Calculated properties

[HSE06] Ca3Al2Si3 (Cmcm, No. 63): theoretical band gap Eg = 0.0 eV
[r²SCAN+U] LiFeGeO4 (Imma, No. 74): hole effective mass along [010] = 0.83 m_e, m*h,a = 30 m_e
[r²SCAN+SOC] Ba2InAsS5 (Cmc21, No. 36): intrinsic Seebeck coefficient along the a axis at 900 K = -381 μV/K, thermoelectric power of the undoped crystal parallel to the b axis at 900 K = -725 μV/K, Sc (undoped, 900 K) = 814 μV/K
[r2SCAN] Ba3Al2Si4 (C2/m, No. 12): average Bader charge of Ba = 1.17 e, average Bader charge of Al = 1.57 e, average Bader charge of Si = -1.66 e